formula; symmetry; method; result
tetragonal YRhAg2; I4/mmm, no. 139; r²SCAN; ΔHf -0.41 eV per atom
tetragonal Rh4Zn2AlSn; P4/mmm, no. 123; r²SCAN; "imaginary part of the interband dielectric function at 3 eV 12; imaginary part of the interband dielectric function at 5 eV 4.0"
interface of In0.375Al0.625As0.6875P0.3125 with GaAs, pseudomorphic on GaAs(001); -; HSE06 + spin-orbit coupling; "conduction band discontinuity ΔEc (positive if higher in GaAs) -0.173 eV; valence band discontinuity ΔEv (positive if higher in In0.375Al0.625As0.6875P0.3125) -0.373 eV; calculated energy gap of In0.375Al0.625As0.6875P0.3125 1.850 eV; calculated energy gap of GaAs 1.304 eV"
film of Fm-3m NaF(100) on Fm-3m Li2O(111); -; r2SCAN+rVV10; "interface separation energy 0.319 J m-2; minimum distance across the interface d_min 2.06 Å; interface dipole Δ -0.447 eV"
monoclinic Pd2CuAu4; C2/m, no. 12; r²SCAN; "reflectivity (450 nm) 51 %; reflectivity (550 nm) 57 %; reflectivity (633 nm) 61 %; reflectivity (650 nm) 62 %"
monoclinic silicon disulfide; P2_1/c, no. 14; r2SCAN+rVV10; "valence-band density-of-states effective mass 4.3 m_e; 300 K effective density of valence-band states NV 2.2e+20 cm^-3; ΔE(VB1–VB2) 0.00 eV"
tetragonal ordered Rb0.5K0.5MgSb; P4mm, no. 99; PBEsol; me* 0.28 m_e
orthorhombic ordered Al0.8Ga0.2N; Immm, no. 71; HSE06; softest optical mode frequency at q = 0 (negative if unstable) 175.6 1/cm